Computed values

At the RPBE level, rock-salt LaSb (space group Fm-3m) shows a unit cell volume of 289.0 Å³ and a number of atoms in the cell of 8. According to EAM (force field), Mg2Pd5Ag3Au2 (space group Cm) has a unit cell volume of 396.9 Å³ and a number of formula units Z of 2. According to r²SCAN+rVV10, BaPtSb (space group P-6m2) has a unit cell volume (3 atoms) of 87.96 Å³ and a volume per atom of 29.32 Å³. At the r2SCAN level, Zr5Nb3Cd3Al3 (space group Pmm2) shows a unit cell volume (Z = 1) of 272.0 Å³. At the HSEsol level, LiLaAg15Ga8Al7Se32 (space group P2) shows a unit cell volume (Z = 1) of 1561 Å³. At the PBE level, SnGeSi2O8 (space group R3m) shows a unit cell volume (hexagonal axes, 36 atoms) of 753.0 Å³. At the r2SCAN level, Ag2P2O7 (space group C2/c) shows a unit cell volume of 592.2 Å³ and a number of atoms in the cell of 44. According to rVV10, PtTeBr2 (space group P21/m) has a unit cell volume (Z = 2) of 234.5 Å³. At the PET-MAD-S 1.6 (machine-learned potential) level, HgCd3Te4 (space group R3m) shows a unit cell volume (hexagonal axes) of 846.6 Å³, a number of formula units Z of 3 and a volume per atom of 35.28 Å³. According to r2SCAN, In2GeTe (space group I-42d) has a unit cell volume of 523.7 Å³ and a number of formula units Z of 4. According to MACE-MPA-0+D3(BJ) (machine-learned potential), LiAgGa2Se4 (space group I-4) has a unit cell volume (16 atoms) of 379.8 Å³. At the r2SCAN level, Zr12TaIn3 (space group P4/mmm) shows a unit cell volume (Z = 1) of 356.8 Å³. According to PBE, PrCuMnBi2 (space group P4/nmm) has a unit cell volume of 246.9 Å³ and a number of formula units Z of 2. At the PBE level, CsIr2PS (space group I4mm) shows a unit cell volume (10 atoms) of 224.9 Å³. According to r²SCAN+U, orthorhombic bismuth nickel oxide has a unit cell volume (Z = 4) of 230.8 Å³ and a volume per atom of 11.54 Å³. According to PBE, Sn7Si (space group P-43m) has a unit cell volume of 273.6 Å³ and a number of atoms in the cell of 8.